- orthorhombic TaPt5 in Cmmm: r²SCAN stiffness matrix element C11 364 GPa, stiffness matrix element C12 229 GPa, stiffness matrix element C13 216 GPa, stiffness matrix element C22 361 GPa, stiffness matrix element C23 218 GPa, stiffness matrix element C33 356 GPa
- hexagonal MnGe in P6/mmm: r²SCAN Re εr at 633 nm wavelength 5.7, imaginary relative permittivity (2nk) at 633 nm 22
- orthorhombic CaMgPtIn in Amm2: r²SCAN ρλ figure of merit along the worst transport axis 30.5 ×10⁻¹⁶ Ω m²
- orthorhombic Sr3P3O10Cl in Pnma: r²SCAN Vzz at the Cl nucleus -3.68 ×10²¹ V/m², electric field gradient asymmetry η at the chlorine nucleus 0.26, absolute value of the nuclear quadrupole coupling constant of chlorine 7.26 MHz, position of the highest-frequency peak in the chlorine NQR spectrum 3.67 MHz
- hexagonal Zr5ZnSb3 in P63/mcm: PBEsol+SOC temperature coefficient of resistivity at room temperature 0.36 % per K, 77 K resistivity 7.8 μΩ cm, 8 nm wire resistivity at room temperature along the best of three axes 55 μΩ cm, electronic mean free path λ at room temperature weighted by contribution to the current 5.9 nm, transport relaxation time τtr (Drude model, 300 K) 16 fs, κe (Wiedemann–Franz, 300 K) 14 W/(m·K)
- cubic ZrCoIrGa in F-43m: r²SCAN lightness (L*) 72, CIELAB a* (+ red, − green) -2, CIE b* -4, CIELAB chroma C* 4
- CsRbHfSe3 in C2/c: r²SCAN+rVV10 electron effective mass for density of states calculations 2.8 m0, CB effective density of states at room temperature 1.1e+20 per cm³, energy separation to the next conduction band 0.25 eV, mh* 1.4 m0, m*_DOS,h 2.2 m0, Nv at room temperature 8.3e+19 per cm³
- monoclinic Ca2Au2Zn3 in C2/m: r²SCAN ħω_p (intraband, unscreened) 5.07 eV, smallest principal value of unscreened ħω_p 3.52 eV, lowest volume plasmon energy Ep 10.80 eV, −ε′/ε″ (633 nm) 0.87, total solar absorptance of an opaque surface 27 %, visible light transmission (VLT) through a 10 nm film 31 %